Simulation summary

TlCr5Se8 in C2/m, no. 12
functional: r2SCAN
magnetisation: 0.57 T

Na3Pu2TaN6 in C2/m, no. 12
functional: r2SCAN
magnetisation: 0.43 T
spin polarisation at Fermi level: 100 %

Co2NiPdN in P4/mmm, no. 123
functional: r2SCAN
magnetisation: 0.99 T
spin polarisation at Fermi level: -78 %

SrCa7Mn6Ti2O23 in P1, no. 1
functional: r²SCAN+U
magnetisation: 0.54 T
spin polarisation at Fermi level: 100 %

NaPtF6 in R-3, no. 148
functional: r2SCAN
magnetisation: 0.10 T
spin polarisation at Fermi level: -100 %

Ba7Pd2Ag2 in Imm2, no. 44
functional: r2SCAN
magnetisation: 0.020 T
spin polarisation at Fermi level: -1 %

TaNi14Si in P4/mmm, no. 123
functional: r2SCAN
magnetisation: 0.41 T

U2Np3ScP6 in C2/m, no. 12
functional: r2SCAN
magnetisation: 0.72 T
spin polarisation at Fermi level: 60 %